Calculated properties

When alpha-WB (I41/amd) is calculated with vdW-DF2, the conventional cell volume (16 atoms) is 175.4 Å³.
When TaWCN (R3m) is calculated with PBEsol, the conventional cell volume (hexagonal axes) is 128.1 Å³ and the number of formula units Z is 3.
We ran PBEsol on zinc zirconium oxide (Zn2ZrO4) (Imma) and found that its conventional cell volume is 330.4 Å³ and its number of formula units Z is 4.
When ordered Sr0.5Ca0.5S (R-3m) is calculated with r²SCAN, the conventional cell volume (hexagonal axes, 12 atoms) is 304.6 Å³ and the volume per atom is 25.38 Å³.
We ran SevenNet-0 (machine-learned potential) on strontium aluminum germanide (Sr2Al3Ge) (P-6m2) and found that its conventional cell volume (6 atoms) is 162.9 Å³.
We ran r2SCAN+rVV10 on AgBI4 (Cc) and found that its conventional cell volume (Z = 4) is 841.0 Å³ and its volume per atom is 35.04 Å³.
When Si5C (P2/m) is calculated with PET-OMAD-S (machine-learned potential), the conventional cell volume (Z = 2) is 195.6 Å³.
When indium tungsten oxide (InW3O9) (P-3m1) is calculated with r²SCAN, the conventional cell volume is 171.6 Å³, the number of formula units Z is 1 and the volume per atom is 13.20 Å³.
We ran rev-vdW-DF2 on ordered MoSSe0.25Te0.75 (P3m1) and found that its conventional cell volume (12 atoms) is 249.4 Å³ and its volume per atom is 20.79 Å³.
When Ge5Si (P3m1) is calculated with PBE, the conventional cell volume is 139.8 Å³ and the number of formula units Z is 1.
We ran LAK on yttrium scandium aluminum nitride (YScAlN3) (P3m1) and found that its conventional cell volume is 69.80 Å³, its number of formula units Z is 1 and its volume per atom is 11.63 Å³.
We ran r²SCAN on Ta4Co3IrGe4 (R3m) and found that its conventional cell volume (hexagonal axes) is 601.6 Å³ and its number of formula units Z is 3.
When W3P2N (R32) is calculated with r²SCAN, the conventional cell volume (hexagonal axes) is 236.6 Å³, the number of atoms in the cell is 18 and the volume per atom is 13.14 Å³.
When the Y-Er-Zn-Al compound Y2ErZn6Al6 (Fmmm) is calculated with PET-OMat-S (machine-learned potential), the conventional cell volume is 1108 Å³ and the number of atoms in the cell is 60.
When AuCu3-type LuGa3 is calculated with PBE, the conventional cell volume (4 atoms) is 75.09 Å³.
When the Mg-Ti-Cu compound Mg2TiCu (I4/mmm) is calculated with PET-OMat-S (machine-learned potential), the conventional cell volume (16 atoms) is 283.4 Å³.
When HgSi2O4 (F-43m) is calculated with r²SCAN, the conventional cell volume (Z = 4) is 420.6 Å³ and the volume per atom is 15.02 Å³.
When rubidium cadmium uranium telluride (Rb2CdUTe4) (P2/m) is calculated with r2SCAN+rVV10, the conventional cell volume (Z = 1) is 293.8 Å³.
When Hf4PdCu (P4/mmm) is calculated with r2SCAN+D3(BJ)-ATM, the conventional cell volume is 112.5 Å³ and the number of atoms in the cell is 6.
When D023 Pd3In is calculated with optB88-vdW, the conventional cell volume (Z = 4) is 262.2 Å³.
When hafnium chromium arsenide (HfCrAs) (P-62m) is calculated with HSE06, the conventional cell volume (9 atoms) is 137.7 Å³ and the volume per atom is 15.30 Å³.
We ran PBE on L12 FePd3 and found that its conventional cell volume (4 atoms) is 58.78 Å³ and its volume per atom is 14.69 Å³.
When chromium fluoride (CrF3) (Pm-3m) is calculated with r²SCAN, the conventional cell volume is 34.84 Å³, the number of formula units Z is 1 and the volume per atom is 8.709 Å³.
We ran r²SCAN on Ca2PdCu4Ge3 (P-4m2) and found that its conventional cell volume (10 atoms) is 171.6 Å³ and its volume per atom is 17.16 Å³.